Task: estimate the r2SCAN meta-GGA result for In5Rh2Ba (space group Immm).
Answer: elastic constant (C11) 82.7 GPa, elastic constant (C12) 54.1 GPa, elastic constant (C13) 35.5 GPa, elastic constant (C22) 112 GPa, elastic constant (C23) 57.1 GPa and elastic constant (C33) 80.8 GPa

Q: What does the study of doping limits (r²SCAN, against HSE06's band edges) give for Au2CaP4 (space group Fddd)?
A: The n-type doping limit below the conduction-band bottom is -0.20 eV.

Task: estimate the r2SCAN meta-GGA result for Nb2RuPdSn2 (space group I-42d).
Answer: highest polar longitudinal frequency 265 cm-1

Q: What does r2SCAN meta-GGA give for the (10-10) face of GaMn3Hf2 (space group P6_3/mmc) (4.2 Å film)?
A: The work function is 4.27 eV.

Q: What does PBEsol+SOC give for Co2CaP2 (space group I4/mmm)?
A: The net moment is 0.23 μB per atom.

Task: estimate the Stillinger-Weber (force field) result for Zn3Hg3SSe5 (space group P3m1).
Answer: volume 24.8 Å³ per atom

Q: What does r2SCAN meta-GGA give for Al8Fe4Y (space group I4/mmm)?
A: The electrons per atom (filled shells, Y 4d) is 2.4, the band centre from the Fermi level (filled shells, Y 4d) is -2.55 eV, the electrons per atom (filled shells, Fe 3d) is 6.9, the band centre from the Fermi level (filled shells, Fe 3d) is -2.28 eV, the electrons per atom (filled shells, Al 3p) is 2.3 and the band centre from the Fermi level (filled shells, Al 3p) is -3.82 eV.

Q: What does r2SCAN meta-GGA give for Zr2Ir3Si5 (space group Ibam)?
A: The field gradient Vzz (Zr) is -6.56 ×10²¹ V/m², the field gradient's asymmetry (Zr) is 0.50, the quadrupole coupling size (Zr) is 27.9 MHz and the highest NQR line (Zr) is 8.01 MHz.

Task: estimate the r2SCAN meta-GGA result for YCa3As3 (space group P2_13) (at 300 K).
Answer: frequency below which heat is carried in 100 nm grains (50%) 60 cm-1 and frequency below which heat is carried in 100 nm grains (90%) 174 cm-1

Q: What does MACE-MPA-0 (machine-learned potential) give for WO2 (space group I4_1/amd) (remark: doubtful: it includes the strain energy of another functional's geometry)?
A: The energy relative to the R3m structure is -349.4 meV/atom.

Q: What does r²SCAN+SOC give for AcLaK2S4 (space group P2/m)?
A: The valence spin splitting is 0.00 meV, the valence spin splitting coefficient α is 0.00 eV Å, the conduction spin splitting is 0.00 meV and the conduction spin splitting coefficient α is 0.00 eV Å.

Task: estimate the r²SCAN+U result for CrKF3 (space group P4/mmm).
Answer: quadrupole coupling size (Cr) 34.2 MHz and highest NQR line (Cr) 17.1 MHz

Task: estimate the r2SCAN meta-GGA result for Mn2ZrMgGe2 (space group P4mm) (remark: metallic, and in good metals electrons carry most of the heat).
Answer: bulk over shear modulus 1.46, longitudinal sound speed 5.46 km/s, transverse sound speed 3.26 km/s, mean sound speed 3.61 km/s, Debye temperature 416 K and minimum lattice thermal conductivity 1.0 W/(m K)

Task: estimate the PET-OMat-S (machine-learned potential) result for Au3GaSb2 (space group I4/mmm).
Answer: lowest optical phonon at the zone centre (negative if imaginary) 14.79 cm⁻¹

Q: What does r²SCAN+U and HSE06 give for Nb2FeBa3O9 (space group C2/m)?
A: The strongest infrared line is 186 cm-1, the strongest infrared line's intensity is 2685 km/mol, the total infrared intensity is 19339 km/mol and the highest polar longitudinal frequency is 785 cm-1.

Task: estimate the r²SCAN+rVV10 result for BiNi2S (space group Pmma).
Answer: mean Bader basin volume (Ni) 11.3 Å³, mean Bader basin volume (Bi) 26.7 Å³ and mean Bader basin volume (S) 20.9 Å³

Task: estimate the HSE06+SOC result for holes in Au2BaSiSe3S (space group P1).
Answer: Seebeck coefficient at 300 K (doping 1e+18 per cm³) 404 μV/K, Seebeck coefficient at 300 K (doping 1e+19 per cm³) 211 μV/K and Seebeck coefficient at 300 K (doping 1e+20 per cm³) 66 μV/K

Task: estimate the HSE06 hybrid DFT result for Zn vacancy in Zn4TeSe3 (space group P-43m) (remark: further charges may be stable).
Answer: zero phonon line (electron capture at charge -1) 1.29 eV, relaxation energy (electron capture at charge -1) 0.24 eV, mean phonon energy (electron capture at charge -1) 22 meV, lower bound on the Huang Rhys factor (electron capture at charge -1) 10.9, classical barrier to nonradiative capture (electron capture at charge -1) 1.14 eV and emission peak if radiative (electron capture at charge -1) 1.05 eV

Q: What does HSE06+SOC give for holes in ordered Ba0.8Sr0.2Te (space group R-3m)?
A: The Seebeck coefficient at 300 K (doping 1e+18 per cm³) is 469 μV/K, the Seebeck coefficient at 300 K (doping 1e+19 per cm³) is 274 μV/K, the Seebeck coefficient at 300 K (doping 1e+20 per cm³) is 100 μV/K and the Seebeck coefficient at 300 K (doping 1e+21 per cm³) is 34 μV/K.

Task: estimate the r2SCAN meta-GGA result for Na2Lu3Te4O12I3 (space group P2/c).
Answer: energy above hull 0.0 meV/atom, cohesive energy 4.64 eV/atom, density 6.45 g/cm³ and formation energy with spin-orbit coupling -2.038 eV/atom

Task: estimate the r²SCAN+rVV10 result for Ho2ScIn3Te6 (space group C2/m).
Answer: energy of formation -1.08 eV per atom

Task: estimate the HSE06+BSE result for LaYO3 (space group R32) (remark: doubtful).
Answer: binding energy of the lowest direct exciton 0.552 eV, energy of the lowest bright exciton 5.146 eV and refractive index at 589 nm with excitons 2.087

Task: estimate the r²SCAN+U shifted to the HSE06 gap result for MnBiTeO6 (space group P2_1/c).
Answer: onset of direct absorption at 1 per μm 2.98 eV, calculated onset above band gap 0.07 eV, onset of direct absorption at 10 per μm 3.29 eV, direct absorption at 589 nm 0.00 per μm and efficiency of an ideal solar cell 0.5 μm thick by direct absorption 3.6 %

Q: What does the study of a defect in HSE06 (with r²SCAN+rVV10's lattice and size correction) give for interstitial Ni in MgHgZn2Se4 (space group I-42m)?
A: The defect's donor level by HSE06, below the conduction-band bottom is 0.16 eV and the defect's deepest level by HSE06, from the nearer band edge is 0.55 eV.

Q: What does r2SCAN meta-GGA give for PtPd2La2 (space group Immm)?
A: The interband ε2 (3 eV) is 14 and the interband ε2 (5 eV) is 9.3.

Q: What does TM give for the (10-11) surface of Ta4Mo (space group R-3m) (11.5 Å film)?
A: The work function is 3.74 eV.

Q: What does r2SCAN meta-GGA give for RhFeCaGe2 (space group I-4m2)?
A: The states at the Fermi level is 0.37 per eV per atom.

Task: estimate the HSE06 hybrid DFT result for AgLi3H4Se2S2 (space group P1) (1 + 1 superlattice).
Answer: energy of formation -0.63 eV per atom

Q: What does DFT (PBEsol) give for Al2SrS4 (space group I422) (-0.8% biaxial strain in the (110) plane)?
A: The static permittivity is 9.3.

Task: estimate the r2SCAN meta-GGA result for a defect pair of a sodium-on-zinc substitution and a vacant zinc site (NaZn–VZn) in cubic ZnS (remark: Na_Zn–v_Zn can rearrange into a lower defect).
Answer: binding energy (positive if they attract) (Na_Zn(-1) + v_Zn(0) → Na_Zn–v_Zn(-1)) 0.80 eV and binding energy (positive if they attract) (Na_Zn(-1) + v_Zn(-2) → Na_Zn–v_Zn(-3)) -0.91 eV

Task: estimate the r2SCAN meta-GGA result for TaPrNaKO5 (space group P4/nmm) (at 300 K).
Answer: median free path (heat carriers) 28 nm, median speed (heat carriers) 2.3 km/s and median lifetime (heat carriers) 11 ps

Task: estimate the HSE06 hybrid DFT result for NpPa3N7 (space group Cmcm).
Answer: calculated least direct gap 2.23 eV